r2SCAN+D4 run on tephroite (Mn2SiO4) finished: unit-cell volume (28 atoms) = 318.9 Å³
vdW-DF-cx run on L12 ScIn3 finished: unit-cell volume (Z = 1) = 89.93 Å³, volume per atom = 22.48 Å³
PET-OMAD-S (machine-learned potential) run on HfNb3Rh12 (Im-3m) finished: unit-cell volume (Z = 2) = 458.3 Å³, volume per atom = 14.32 Å³
r2SCAN+rVV10 run on YCuAl (C2/m) finished: unit-cell volume = 229.2 Å³, number of atoms in the cell = 12
MS0 run on Be3Hg2ZnSe6 (P3m1) finished: unit-cell volume = 260.5 Å³, number of formula units Z = 1
DFT (LDA) run on Cu2CdO4 (I41/a) finished: unit-cell volume (28 atoms) = 288.2 Å³
DFT (r2SCAN) run on PaMnH6 (R-3m) finished: unit-cell volume (hexagonal axes, 24 atoms) = 168.2 Å³
DFT (r2SCAN) run on K4MnN3 (P-1) finished: unit-cell volume (16 atoms) = 416.5 Å³, volume per atom = 26.03 Å³
PET-OMat-S (machine-learned potential) run on Al5P3Sb2 (R3m) finished: unit-cell volume (hexagonal axes) = 728.7 Å³, number of atoms in the cell = 30
MACE-MPA-0 (machine-learned potential) run on InP (P42/mnm) finished: unit-cell volume = 224.0 Å³, number of atoms in the cell = 8
r2SCAN+rVV10 run on Ba2NbO4 (I4/mmm) finished: unit-cell volume = 222.7 Å³, number of formula units Z = 2
PET-MAD-S 1.6 (machine-learned potential) run on Hf3Mo (Immm) finished: unit-cell volume = 163.4 Å³, number of atoms in the cell = 8